Computed values

| Formula | Symmetry | Method | Volume [A^3/atom] |
|---|---|---|---|
| Ag4HClBr2 | P2/m | LDA | 18.0 |
| MnAg2Cl4 | I-42m | r2SCAN+U+rVV10 | 25.5 |